DFT results

| formula | space group | theory | neptunium site moment [Bohr magnetons] |
|---|---|---|---|
| Fr2NaNpCl6 | Fm-3m | r²SCAN+rVV10 | 3.66 |